Within mBEEF, a neutral gallium vacancy (V_Ga) in tetragonal GaIn2PSb2 [I-4m2] (vs. pure elements, 30 atoms/cell) (remark: doubtful: it includes the strain energy of another functional's geometry) is found to have an E_form of 2.71 eV.
orthorhombic Al7As3S6 [F222] was studied in r²SCAN+rVV10, where its mass density equals 2.89 g/cm3, its formation energy with respect to competing phases equals 67 meV/atom and its energy of cohesion equals 4.31 eV/atom.
Within DFT (r2SCAN), monoclinic PtCuF6 [Cc] (600 K) is found to have a lattice thermal conductivity κL of an individual 100 nm crystallite along the a axis of 1.5 W/(m·K), a b-axis lattice thermal conductivity of a single 100 nm grain of 1.5 W/(m·K) and an intragrain lattice thermal conductivity along c for a grain size of 100 nm of 1.6 W/(m·K).
Within r²SCAN+rVV10, InSiTe3 [P-31m] is found to have a mean Bader charge on indium atoms of 0.89 e, a mean Bader charge on silicon atoms of 0.71 e and a mean Bader charge on tellurium atoms of -0.54 e.
Within DFT (r2SCAN), rhombohedral ordered CsPbAs0.5P0.5 [R3m] is found to have an E_form of -0.43 eV/atom.
Rb2NaYbBr6 [Fm-3m] was studied in hybrid DFT (HSE06), where its calculated smallest valence-to-conduction band separation at the same k-point equals 2.64 eV.
Within DFT (r2SCAN), orthorhombic Ti2ScO5 [Cmcm] is found to have a mass density of 3.80 g/cm3, a formation energy with respect to competing phases of 0 meV/atom and an energy of cohesion of 6.90 eV/atom.
tetragonal PbSrS2 [P4/mmm] was studied in DFT (r2SCAN) (remark: doubtful), where its ΔH_mix relative to PbS (Fm-3m) and SrS (Fm-3m) equals -12.81 meV/atom.
Within DFT (r2SCAN), monoclinic Pt6RuFe [C2/m] is found to have a net spin moment of 0.00 μB per atom.
Within DD-RSH-CAM, a substitutional nickel impurity at the barium site (Ni_Ba) in rhombohedral TiBaO3 is found to have a zero-phonon line energy E_ZPL for capture of an electron by the defect with charge +1 of 4.07 eV, a reorganisation energy λ for electron capture by a centre of charge +1 of 1.19 eV, a ⟨ħω⟩ (e⁻ capture, initial q = +1) of 69 meV, a lower-bound estimate of the Huang–Rhys parameter S for electron trapping in charge state +1 of 17.3, a classical barrier for nonradiative electron capture in the +1 charge state of 1.74 eV and a luminescence peak if a centre of charge +1 captures an electron radiatively of 2.88 eV.
Within DFT (r2SCAN), orthorhombic Co2LaB6 [Immm] is found to have a nearest-neighbour B–B distance of 1.73 angstrom, a shortest Co–B bond length of 2.08 angstrom and a shortest La–B bond length of 2.80 angstrom.
Within DFT (r2SCAN), Mg3ZrZn4 [P4/mmm] is found to have a lightness in the CIE L*a*b* color space of 80, an a* coordinate in CIELAB color space of 1, a yellowness (b*) of 0.00 and a chroma C* of 1.
Within DFT (r2SCAN), cubic Al3Co20B6 [Fm-3m] is found to have a G of 109 GPa, a Young's modulus of 280 GPa, a Poisson ratio (ν) of 0.29, a mass density of 7.82 g/cm3, a bulk modulus B of 223 GPa and an AU of 0.25.
cubic Pd3BaO4 [Pm-3n] was studied in DFT (r2SCAN), where its real part of the relative permittivity at 633 nm equals 2.4 and its absorptive part ε2 of the complex permittivity for 633 nm light equals 7.2.
tetragonal Nb2Ti3 [I4/mmm] was studied in DFT (r2SCAN), where its slope of ln(magnetic moment) vs. ln(volume) equals 2.91 and its bulk modulus B equals 114 GPa. As measured, Ti0.6Nb0.4 (alloy, β (bcc), Im-3m) has a bulk modulus of 126.6 GPa (single crystal, from single-crystal elastic constants).
Within MACE-MPA-0 (machine-learned potential), cubic AlCuNiZr [F-43m] (+1.5% (001) biaxial strain, out-of-plane dimension fixed) is found to have a lowest optical phonon frequency at Γ (imaginary shown as negative) of 110.0 cm-1.